compound; symmetry; case; functional; volume [Å3/atom]
BiGaO2(CO3); Pnma, #62; -; r2SCAN+rVV10; 11.4
Nb3CoAl3Ge2; P-62m; -; r2SCAN+rVV10; 15.0
VNb2W3; P4/mmm, #123; -; GGA-PBEsol; 15.7
Cu2Hg0.5Co0.5SnS4; I-42m, #121; configurationally random alloy; r²SCAN; 20.3
MoRh6In; P4/mmm; -; r²SCAN; 14.6
Ta6Nb3Mo; P21/m, #11; -; r²SCAN; 17.8
BeZn3Te4; I-42m, #121; (001) plane strained biaxially by +2%; OFR2; 26.8
LiRh6Si4; P-6m2; -; SOGGA; 13.7